cubic NiIrSi (space group #216) | r²SCAN | net magnetic moment: 0.00 μB/formula unit
rhombohedral CsNaIn2O4 (space group #166) | r2SCANh | net magnetic moment: 0.00 μB/formula unit
monoclinic Rb3NiO2(O2)2 (space group #15) | r2SCAN+U | net magnetic moment: 0.00 μB/formula unit
orthorhombic CrNbS4 (space group #65) | GGA-PBE (remark: another spin order may be lower) | net magnetic moment: 2.51 μB/formula unit
tetragonal CrNi6Sn (space group #123) | PBEsol+SOC | net magnetic moment: 1.80 μB/formula unit
orthorhombic Ni(NO3)2 (space group #31) | r2SCAN+U | net magnetic moment: 0.00 μB/formula unit
alpha-P4S7 | r2SCAN+rVV10 | net magnetic moment: 0.00 μB/formula unit
tetragonal Sc2IrO6 (space group #136) | r²SCAN | net magnetic moment: 0.00 μB/formula unit
orthorhombic CoNiSi2 (space group #25) | WC | net magnetic moment: 0.26 μB/formula unit
hexagonal Sc3Pd2Hg3 (space group #189) | r²SCAN | net magnetic moment: 0.00 μB/formula unit
monoclinic Zn8WTe7O32 (space group #5) | r2SCANh | net magnetic moment: 0.00 μB/formula unit
monoclinic RuFe3N (space group #5) | HSE (remark: another spin order may be lower) | net magnetic moment: 8.99 μB/formula unit
Sr2Pt (space group Pnma) | r²SCAN | net magnetic moment: 0.00 μB/formula unit
trigonal ZrTa2C3 (space group #164) | revTPSS | net magnetic moment: 0.00 μB/formula unit
cubic Co6In2CN (space group #225) | DFT-LDA | net magnetic moment: 0.00 μB/formula unit
monoclinic Sr3Cr2O8 (space group #5) | r2SCAN+U | net magnetic moment: 2.00 μB/formula unit
tetragonal Ti3Cu2Au (space group #99) | r²SCAN | net magnetic moment: 0.00 μB/formula unit
orthorhombic CsCu2Br3 (space group #63) | r²SCAN | net magnetic moment: 0.00 μB/formula unit
orthorhombic MnFeB3 (space group #63) | r²SCAN | net magnetic moment: 0.00 μB/formula unit
RbGdTe4 (space group P4/nbm) | r²SCAN (remark: other calculations of this phase find no net moment) | net magnetic moment: 7.00 μB/formula unit
tetragonal SrAg2GeS4 (space group #121) | r²SCAN | net magnetic moment: 0.00 μB/formula unit
NaPa(AsO4)2 (space group C2/m) | r²SCAN | net magnetic moment: 0.00 μB/formula unit
LaYb2N3 (space group P63/mmc) | r²SCAN | net magnetic moment: 0.00 μB/formula unit
hexagonal Sr6CaH12Br2 (space group #174) | r²SCAN | net magnetic moment: 0.00 μB/formula unit
orthorhombic YRu2O6 (space group #60) | r²SCAN | net magnetic moment: 0.00 μB/formula unit
D022 VAl3 (space group #139) | r²SCAN | net magnetic moment: 0.00 μB/formula unit
tetragonal Cs2GeI2Br4 (space group #139) | HSEsol | net magnetic moment: 0.00 μB/formula unit
monoclinic Ca2CoO4 (space group #14) | r2SCAN+U | net magnetic moment: 0.00 μB/formula unit
Cu4MgBeSi2Te8 (space group P-4) | r2SCAN+rVV10 | net magnetic moment: 0.00 μB/formula unit
rhombohedral NiCoC2O6 (space group #148) | GGA-PBEsol (remark: another spin order may be lower) | net magnetic moment: 5.0 μB/formula unit
orthorhombic Ta2Nb3Fe (space group #65) | r²SCAN | net magnetic moment: 0.00 μB/formula unit
monoclinic NbSb2 (space group #12) | r²SCAN | net magnetic moment: 0.00 μB/formula unit